* Ba₂Sb [I4/mmm]: r2SCAN+rVV10 rms vibrational amplitude of barium along a single axis at T = 298 K 0.140 Å, rms vibrational amplitude of antimony along a single axis at T = 298 K 0.117 Å
* Co₃Rh₂ [I4/mmm]: DFT-r2SCAN density 10.3 g/cm3